Within r2SCAN, the barium indium oxide Ba3InO (space group Imma) is found to have a volume of the unit cell of 668.2 Å³ and a number of atoms in the cell of 20.
LiNbBr3 (space group P63/mmc) was studied in SevenNet-l3i5 (machine-learned potential) (remark: doubtful: it relaxed to a cell whose proportions differ from the given one's by over 8%), where its volume of the unit cell equals 352.3 Å³ and its number of atoms in the cell equals 10.